DFT-r2SCAN gives tetragonal Nb₅Ru₁₀ZnB₄ (P4/m) a principal EFG component Vzz at the Zn site of 0.67 ×10²¹ V/m², an EFG asymmetry parameter η at the Zn site of 0.00, an abs(CQ) for Zn of 1.97 MHz, a position of the highest-frequency peak in the zinc NQR spectrum of 0.591 MHz, a principal EFG component Vzz at the B site of 0.24 ×10²¹ V/m² and an EFG asymmetry parameter η at the B site of 0.48.
DFT-r2SCAN gives monoclinic Ba₂Ir₂Ga (C2/c) a principal EFG component Vzz at the Ba site of -17.7 ×10²¹ V/m², an EFG asymmetry parameter η at the Ba site of 0.98, an abs(CQ) for Ba of 101 MHz, a position of the highest-frequency peak in the barium NQR spectrum of 58.0 MHz, a principal EFG component Vzz at the Ga site of -8.37 ×10²¹ V/m² and an EFG asymmetry parameter η at the Ga site of 0.71.